{"formula": "tetragonal Cd3BeS4", "sg": "I-42m, No. 121", "case": "temperature: 300, grain: 20, mass of: Be, mass: 112.4", "xc": "Boltzmann equation in r²SCAN, with Be's mass set to 112.4", "orientationally averaged lattice thermal conductivity κ_lat with boundary scattering in 20 nm grains and the mass of one element changed (r²SCAN-BTE, T = 300 K) [W m⁻¹ K⁻¹]": 2.09}